Simulation summary

We ran r2SCAN+U on Ni2Ge3O8 in C2/m (at 600 K) and found that its cubic forces at classical thermal displacements percent of harmonic is 18, its four phonon percent of heat carrying phonons scattering is 6 and its tunnelling percent of conductivity is 8. When La3NiInS7 in P6_3 (at 300 K) is calculated with r2SCAN, the cubic forces at classical thermal displacements percent of harmonic is 19, the four phonon percent of heat carrying phonons scattering is 5 and the tunnelling percent of conductivity is 16. We ran r2SCAN on Cs2Ti(IO3)6 in R-3 (at 300 K) and found that its cubic forces at classical thermal displacements percent of harmonic is 17, its four phonon percent of heat carrying phonons scattering is 13 and its tunnelling percent of conductivity is 33. When CuMgP4O12 in C2/c (at 300 K) is calculated with r2SCAN, the cubic forces at classical thermal displacements percent of harmonic is 13. When Sr3SeS2 in P-3m1 (at 600 K) is calculated with r2SCAN+rVV10, the cubic forces at classical thermal displacements percent of harmonic is 26, the four phonon percent of heat carrying phonons scattering is 15 and the tunnelling percent of conductivity is 4. When MnSnO4 in I-4m2 (at 600 K) is calculated with r2SCAN+U, the cubic forces at classical thermal displacements percent of harmonic is 19, the four phonon percent of heat carrying phonons scattering is 15 and the tunnelling percent of conductivity is 7. When Sr2MnTiO6 in Fm-3m (at 600 K) is calculated with r2SCAN+U, the cubic forces at classical thermal displacements percent of harmonic is 20, the four phonon percent of heat carrying phonons scattering is 20 and the tunnelling percent of conductivity is 19. We ran r2SCAN+U on Ca3Mg2Fe(CO3)6 in P-1 (at 300 K) and found that its cubic forces at classical thermal displacements percent of harmonic is 13 and its four phonon percent of heat carrying phonons scattering is 15.